DFT results

Q: What does SevenNet-l3i5 (machine-learned potential) give for pyrochlore-type La2Zr2O7?
A: The unit cell volume (Z = 8) is 1292 Å³.

Q: What does WC give for anatase TiO2 (space group I41/amd)?
A: The unit cell volume is 136.7 Å³ and the number of formula units Z is 4.

Task: estimate the DFT-LDA result for TaCo2Al5 (space group I4/mmm).
Answer: unit cell volume (Z = 2) 210.4 Å³

Task: estimate the r2SCAN+rVV10 result for Pb2(BF4)F3 (space group P-1).
Answer: unit cell volume (Z = 2) 281.4 Å³ and volume per atom 14.07 Å³

Task: estimate the DFT (r2SCAN) result for CaMg4Cu2 (space group P42/mnm).
Answer: unit cell volume 293.0 Å³ and number of formula units Z 2

Task: estimate the DFT (PBEsol) result for BaMg2Zn2 (space group I4/mmm).
Answer: unit cell volume (10 atoms) 251.3 Å³ and volume per atom 25.13 Å³

Q: What does PET-OMat-S (machine-learned potential) give for GaVC2 (space group P63mc)?
A: The unit cell volume is 96.80 Å³ and the number of atoms in the cell is 8.

Q: What does PET-OMat-S (machine-learned potential) give for Co3AlFe2 (space group P-3m1)?
A: The unit cell volume is 69.47 Å³ and the number of atoms in the cell is 6.